Computed values

AuPO4 (gold(III) phosphate) (C2/c, No. 15) by r²SCAN => volume 14.2 Å³/atom
Hf2ZrNi4Si4 (Immm, No. 71) by r²SCAN => volume 13.9 Å³/atom